DFT results

Crystal, Symmetry, System, experiment, Method, Remark, Result
CuMg4O5, I4/mmm, -, -, r2SCAN+U, -, real part of the dielectric constant at a wavelength of 633 nm 2.7; imaginary part of the dielectric function at 633 nm 0.94
BiCdNpO6, P-31c, -, -, HSE06, -, calculated E_g (direct) 2.04 eV; calculated E_gap with SO coupling 1.72 eV; calculated smallest direct gap including spin–orbit coupling (SOC) 1.72 eV
ordered AgIn₀.₅Al₀.₅O₂, P3̄m1, cell parameters taken from Ag₂InGaO₄, -, LDA, -, calculated minimum direct band gap 1.381 eV
zirconium (0001) grown on germanium disulfide (001), -, -, -, r2SCAN+rVV10, this method failed a lab check: work of separation, interfacial work of separation 3.41 J/m^2
titanium zinc silicide (TiZn₂Si), P4/mmm, "under biaxial strain of +2% in the (001) plane, other dimensions fixed", -, HSEsol, -, calculated band gap 0.00 eV
Mg₅Zn₄Al₄ intermetallic, I4/m, -, -, r²SCAN, -, reflectivity for light of wavelength 450 nm 84 %; reflectivity for light of wavelength 550 nm 82 %; reflectivity for light of wavelength 633 nm 79 %; reflectivity for light of wavelength 650 nm 79 %
SiP (silicon phosphide), P6₃/mmc, -, SiP (Cmc21): density 2.4 g/cm³ (powder), r2SCAN+rVV10, -, crystallographic density D_x 2.38 g/cm^3; energy relative to competing phases -39 meV per atom; cohesive energy 4.35 eV per atom
PdCu₃Zn₆ intermetallic, P2₁/m, -, -, r²SCAN, -, "plasma frequency ω_p 7.36 eV; RMS Fermi velocity 10.3 ×10⁵ m/s; figure of merit ρ_0λ 9.73 ×10⁻¹⁶ Ω m²; ω_p,min 6.58 eV; maximum plasma frequency 7.75 eV; best-axis ρλ 8.94 ×10⁻¹⁶ Ω m²"
LaZn₂ intermetallic, P6₃/mmc, -, -, r²SCAN, -, electronic DOS at the Fermi energy 0.45 per eV per atom
Mg2Al2S5, P-3m1, "Mg vacancy, in the growth that favours it most", -, r2SCAN+rVV10 with HSE06 band edges, further charges may be stable, formation energy with the Fermi level at midgap 1.47 eV
GeSeS, Pmm2, valence-band holes, -, HSE06 + spin-orbit coupling, -, highest power factor normalised by the relaxation time at room temperature 15 ×10¹⁰ W/(m K² s); highest power factor normalised by the relaxation time at 600 K 31 ×10¹⁰ W/(m K² s); highest power factor normalised by the relaxation time at 900 K 48 ×10¹⁰ W/(m K² s)
BaPtTeO₆, P312, at a temperature of 600 K, -, r²SCAN, -, "a-axis lattice thermal conductivity 5.0 W/(m K); κ_L along b 5.0 W/(m K); κ_L,c 2.0 W/(m K)"